Q: What does r2SCAN+rVV10 give for Cs1 H2 Te1 [#63]?
A: The bandgap calculated with spin–orbit coupling (SOC) is 0.00 eV.

Q: What does r2SCAN meta-GGA give for Ag4 Au2 Sn1 [#12]?
A: The bandgap calculated with spin–orbit coupling (SOC) is 0.00 eV.

Task: estimate the HSE06 hybrid DFT result for a random substitutional alloy of GaP₁₋ₓAsₓ (x = 0.5) [#186].
Answer: bandgap calculated with spin–orbit coupling (SOC) 1.70 eV
Experiment gives undoped GaP0.5As0.5 (alloy, F-43m) a band gap of 2.05 eV.

Task: estimate the HSE06 hybrid DFT result for a random substitutional alloy of SnₓGe₁₋ₓO₂ (x = 0.119) [#136].
Answer: bandgap calculated with spin–orbit coupling (SOC) 3.51 eV and calculated bowing constant of the band gap 1.12 eV

Task: estimate the HSE06 hybrid DFT result for Ba4PbZr3O12 [Im-3m].
Answer: bandgap calculated with spin–orbit coupling (SOC) 3.85 eV

Task: estimate the r2SCAN meta-GGA result for Ba3 Pd2 Pt7 [#166].
Answer: bandgap calculated with spin–orbit coupling (SOC) 0.00 eV

Q: What does r2SCAN meta-GGA give for Au7 Ba1 Pt5 [#44]?
A: The bandgap calculated with spin–orbit coupling (SOC) is 0.00 eV.

Q: What does HSE06+D3 give for Cl31 Cu1 Re8 Se8 Te8 [#1]?
A: The bandgap calculated with spin–orbit coupling (SOC) is 2.36 eV, the volumetric mass density is 4.91 g cm⁻³ and the energy relative to the most stable decomposition products is 22 meV/atom.

Q: What does HSE06 hybrid DFT give for Ce2 Mo1 N6 Ta1 [#14]?
A: The bandgap calculated with spin–orbit coupling (SOC) is 0.00 eV.

Q: What does r2SCAN meta-GGA give for Rh5 Ru1 Ta6 [#71]?
A: The bandgap calculated with spin–orbit coupling (SOC) is 0.00 eV.

Q: What does HSE06 hybrid DFT give for Pt2SbS4 [I41/a]?
A: The bandgap calculated with spin–orbit coupling (SOC) is 0.00 eV.

Q: What does r2SCANh give for AlNb8B7O32 [I-42m]?
A: The bandgap calculated with spin–orbit coupling (SOC) is 4.04 eV, the volumetric mass density is 5.21 g cm⁻³ and the energy relative to the most stable decomposition products is 28 meV/atom.